Calculated properties

Task: estimate the r²SCAN result for Rh8Pt3 in C2/m.
Answer: Re ε_r at 633 nm wavelength -35 and dielectric loss factor ε″ at 633 nm wavelength 30

Q: What does r²SCAN give for ScHfAg6 in Pmm2?
A: The Re ε_r at 633 nm wavelength is -1.2 and the dielectric loss factor ε″ at 633 nm wavelength is 17.

Task: estimate the r²SCAN result for Sc6Ag5Zn in Immm.
Answer: Re ε_r at 633 nm wavelength -1.7 and dielectric loss factor ε″ at 633 nm wavelength 7.4

Task: estimate the r2SCAN+rVV10 result for SrBi5 in Cmmm.
Answer: Re ε_r at 633 nm wavelength -15 and dielectric loss factor ε″ at 633 nm wavelength 27